crystal & space group & case & method & result \\
\hline
ordered NbSe₁.₅Te₀.₅ & P6̄m2, #187 & - & DFT-LDA & electronic DOS in a window of about ±0.4 eV centered on the Fermi energy 0.808 states/eV per atom \\
Ta2Zr2In2AlGa & P4mm & 1 + 1 superlattice & HSE & electronic DOS in a window of about ±0.4 eV centered on the Fermi energy 0.381 states/eV per atom; Voigt–Reuss–Hill shear modulus 63.39 GPa; Hill-averaged Young's modulus 163.2 GPa; elastic stiffness constant C11 251.4 GPa; elastic stiffness constant C12 55.16 GPa; elastic stiffness constant C13 82.01 GPa \\